DFT results

LDA against the same mixture gives LiBePdBr5 [Pm] (compare: mixture) a LDA energy relative to the mixture of competing phases of 43 meV/atom.